Calculated properties

formula, space group, case, functional, remark, result
Ba8 Cu6 I2 O15, Fm-3m, -, r2SCAN+U, -, density 6.39 g/cm³; energy above competing phases 84 meV/atom
As4 Mg1 Mn6, P-6m2, -, r²SCAN, -, magnetisation 0.032 T; spin polarisation at Fermi level 2 %
Gd2SCl4, C2/c, -, r²SCAN, -, gap slope with pressure 38.6 meV/GPa; theoretical gap slope with log volume -1.93 eV; theoretical least direct gap slope with log volume -1.97 eV; log moment slope with log volume 0.01; hydrostatic bulk modulus 50.0 GPa
Ga3 Y2 Zn1, Fmmm, -, r²SCAN, -, volume 20.2 Å³ per atom
Hg1 Pb4 S5, R-3m, -, r²SCAN, doubtful, mean electron mass 0.25 electron masses
C9H19ClN2O2S2Si, Pc, -, r2SCAN+rVV10 shifted to the HSE06 gap, -, refractive index at 589 nm (at 26° from c) 1.64; refractive index at 589 nm (at 12° from a) 1.74; refractive index at 589 nm (along b) 1.74
Si4 Ta1 V1, P2, -, r²SCAN, -, volume 13.5 Å³ per atom
As1 Ca2 Cu2 P1(11-20) surface, P-6m2, film thickness 8.1 Å, N12-SX, -, theoretical smallest direct gap 1.421 eV
Ba2 Bi1 P1 Sn1, P21/m, -, r2SCAN+rVV10, -, "band centre from the Fermi level (filled shells, Bi 6s) -10.88 eV; electrons per atom (filled shells, Bi 6p) 4.0; band centre from the Fermi level (filled shells, Bi 6p) -2.06 eV; electrons per atom (filled shells, P 3p) 4.6; band centre from the Fermi level (filled shells, P 3p) -2.12 eV"
Ba1 O4 Tc1, I41/a, -, r²SCAN, -, Neel temperature 3.8 K; mean field temperature 6.1 K; Curie Weiss temperature -5.0 K; magnon bandwidth 6.7 meV; fastest magnon speed 2.0 km/s; slowest magnon speed 0.81 km/s
B1 K3 O13 Sb4, P-1, -, r²SCAN, -, hole mass (at 6° from [110]) 4.1 m_e; hole mass (at 5° from [1−10]) 18 m_e
monoclinic zirconium dioxide, P21/c, Nb–F defect pair (Nb(Zr)–F(i)), r²SCAN, Nb_Zr–F_i can rearrange into a lower defect; the host may rearrange around F_i(0); F_i can rearrange into a lower defect, binding energy (positive if they attract) (Nb_Zr(+1) + F_i(0) → Nb_Zr–F_i(+1)) 0.02 eV